CuBaP (P63/mmc) | rev-vdW-DF2 | cell volume V (6 atoms): 142.4 Å³